Computed values

We ran r2SCAN on orthorhombic In2Ba2O5 (+1% biaxial strain in the (001) plane) and found that its longest distance from In to its first shell of neighbours is 2.347 Å and its strain normal to the (001) plane is -0.818 %.